| Formula | Space group | System | Method | Result |
|---|---|---|---|---|
| Li4UO5 | I4/m | biaxial ε∥ = +2.25%, (001) plane | DD-r2SCANH | calculated smallest direct gap 5.111 eV |
| CdHg3MgSe5 | C222 | - | DFT-PBEsol | average volume per atom 28.3 Å³/atom |
| La2SnAs | Cmcm | - | Eliashberg theory (on r2SCAN's linear response, with PBEsol's spin-orbit correction) | r2SCAN λ⟨ω²⟩ with spin-orbit correction where applied 63 meV²; logarithmic average phonon frequency ω_log in r2SCAN, including any spin-orbit correction 9.6 meV |
| Ba2Br5 | Ibam | - | DFT-PBEsol | DOS within ~0.4 eV of EF 0.180 states/eV per atom; modulus of rigidity (Hill average) 14.80 GPa; E_VRH 38.21 GPa; isotropic Poisson ratio (VRH) 0.291; aggregate compressional wave velocity VP 3.134 km/s; vt (polycrystal) 1.702 km/s |